DFT results

When O8P2Zn3 in P-1, no. 2 is calculated with HSE06, the volume of the unit cell (Z = 1) is 148.6 Å³.
When O6SbSn2 in Cc, no. 9 is calculated with r2SCAN+rVV10, the unit-cell volume is 884.9 Å³ and the number of atoms in the cell is 72.
When O6Sn2Tc in P-31m, no. 162 is calculated with r2SCAN, the volume of the conventional unit cell (Z = 1) is 103.6 Å³ and the volume per atom is 11.51 Å³.
We ran r2SCAN+rVV10 on PbTe4Y2 in R-3m, no. 166 and found that its cell volume (hexagonal axes) is 727.9 Å³, its number of atoms in the cell is 21 and its volume per atom is 34.66 Å³.